DFT results

calcium ferrite-type CaAl2O4 (space group Pnma, orthorhombic) | rigid-ion Morse (force field) | conventional cell volume 262.8 Å³ | number of atoms in the cell 28
Hg5Cu3 (space group P4/mmm, tetragonal) | r2SCAN+SOC | unit cell volume 142.8 Å³ | number of formula units Z 1 | volume per atom 17.84 Å³
AlInGa2P3As (space group Pm) | GFN1-xTB (tight binding) | unit-cell volume 184.2 Å³ | number of formula units Z 1
VMoSi (space group Ima2) | DFT-r2SCAN | unit cell volume (12 atoms) 165.4 Å³ | volume per atom 13.79 Å³